First-principles data

HgZn<sub>3</sub>S<sub>2</sub>Se<sub>2</sub> [Pmm2] / DFT (PBEsol) / unit cell volume 177.4 Å³ / number of atoms in the cell 8 / volume per atom 22.17 Å³
gold silicide Au<sub>3</sub>Si [Fm-3m] / DFT (PBEsol) / unit cell volume (Z = 4) 267.9 Å³ / volume per atom 16.75 Å³
Ag<sub>2</sub>HgSiTe<sub>4</sub> [Pmn2<sub>1</sub>] / MACE-MPA-0 (machine-learned potential) / unit cell volume 525.1 Å³ / number of atoms in the cell 16
AlBP2 [P3m1] / DFT (PBEsol) / unit cell volume 63.13 Å³ / number of atoms in the cell 4
La2AgAu [R3m] / HSE06 hybrid DFT / unit cell volume (hexagonal axes) 373.0 Å³ / number of formula units Z 3
NiPS<sub>3</sub> [C2/m] / rev-vdW-DF2 / unit cell volume (20 atoms) 362.0 Å³
lithium manganese silver arsenide LiMn<sub>2</sub>AgAs<sub>2</sub> [P4<sub>2</sub>22] / HSE06 hybrid DFT / unit cell volume 232.9 Å³ / number of formula units Z 2 / volume per atom 19.41 Å³
Ca-Pd-In-Sn compound Ca<sub>3</sub>PdIn<sub>3</sub>Sn<sub>2</sub> [P-62m] / r²SCAN+D3(BJ)-ATM / unit cell volume 224.3 Å³ / number of atoms in the cell 9
Hf-Mo-Au compound Hf<sub>2</sub>MoAu [P4/mmm] / HSE12s / unit cell volume 75.54 Å³ / number of formula units Z 1 / volume per atom 18.88 Å³
PbGe<sub>2</sub>SSe<sub>2</sub> [P-3m1] / optB88-vdW / unit cell volume 148.9 Å³ / number of formula units Z 1
normal spinel Mg<sub>2</sub>SnO<sub>4</sub> [Fd-3m] / HSE06 hybrid DFT / unit cell volume 628.5 Å³ / number of formula units Z 8
alpha-Ga<sub>2</sub>O<sub>3</sub> / GFN1-xTB (tight binding) / unit cell volume (hexagonal axes) 312.6 Å³ / number of atoms in the cell 30 / volume per atom 10.42 Å³
cesium aluminum fluoride CsAlF<sub>4</sub> [P4/mmm] / r2SCAN meta-GGA / unit cell volume 89.87 Å³ / number of atoms in the cell 6 / volume per atom 14.98 Å³
GdNiMg4Ge2 [R-3m] / MACE-MPA-0 (machine-learned potential) / unit cell volume (hexagonal axes, Z = 3) 532.2 Å³
tetragonal PbTiO<sub>3</sub> / r2SCAN meta-GGA / unit cell volume 67.00 Å³ / number of atoms in the cell 5
TaNbC2 [R-3m] / PET-MAD-S 1.6 (machine-learned potential) / unit cell volume (hexagonal axes, 12 atoms) 134.6 Å³
tantalum nickel boride TaNi<sub>2</sub>B<sub>2</sub> [I4/mmm] / r²SCAN+rVV10 / unit cell volume 95.17 Å³ / number of formula units Z 2
In<sub>7</sub>Sb<sub>24</sub>BS<sub>48</sub> [Cm] / HSE06+D3 / unit cell volume 3870 Å³ / number of formula units Z 2 / volume per atom 24.19 Å³
SrAg2Al [R3m] / r²SCAN+SOC / unit cell volume (hexagonal axes) 304.2 Å³ / number of atoms in the cell 12
zirconium cobalt arsenide Zr<sub>2</sub>CoAs<sub>2</sub> [P6<sub>3</sub>/mmc] / r2SCAN meta-GGA / unit cell volume (10 atoms) 174.2 Å³
tungsten aluminum oxide WAlO<sub>4</sub> [Cmmm] / PET-OMat-S (machine-learned potential) (remark: doubtful: it relaxed to a cell whose proportions differ from the given one's by over 8%) / unit cell volume (12 atoms) 126.7 Å³ / volume per atom 10.56 Å³
lithium copper sulfide LiCuS [P-6m2] / revTPSS / unit cell volume (3 atoms) 46.39 Å³ / volume per atom 15.46 Å³
SnSi<sub>2</sub>O<sub>6</sub> [C2] / DFT (PBE) / unit cell volume (Z = 2) 267.9 Å³
iron nickel fluoride FeNiF<sub>6</sub> [R-3] / r2SCAN meta-GGA / unit cell volume (hexagonal axes, 24 atoms) 278.6 Å³
lead tin oxide PbSn<sub>2</sub>O<sub>3</sub> [P2<sub>1</sub>/m] / DFT (PBEsol) / unit cell volume 218.4 Å³ / number of formula units Z 2
Rb2Ga2SiGe [P-6m2] / BEEF-vdW / unit cell volume 188.7 Å³ / number of formula units Z 1
silver aluminum telluride AgAlTe<sub>2</sub> [Pmn2<sub>1</sub>] / rev-vdW-DF2 / unit cell volume 254.1 Å³ / number of formula units Z 2 / volume per atom 31.76 Å³
cesium chromium fluoride CsCr<sub>2</sub>F<sub>5</sub> [C2/c] / r²SCAN+U / unit cell volume 536.3 Å³ / number of formula units Z 4
Ru2AsS [Pmm2] / SevenNet-0 (machine-learned potential) (remark: doubtful: it relaxed to a cell whose proportions differ from the given one's by over 8%) / unit cell volume (Z = 1) 60.84 Å³
chromium tantalum niobium nitride CrTa<sub>2</sub>NbN<sub>4</sub> [R3m] / MACE-MPA-0 (machine-learned potential) / unit cell volume (hexagonal axes, Z = 3) 247.7 Å³
strontium tin selenide SrSn<sub>2</sub>Se<sub>3</sub> [P-3m1] / SevenNet-0 (machine-learned potential) / unit cell volume 175.2 Å³ / number of formula units Z 1
TiTaGe<sub>2</sub>As<sub>2</sub> [P4mm] / DFT (PBEsol) / unit cell volume 98.21 Å³ / number of formula units Z 1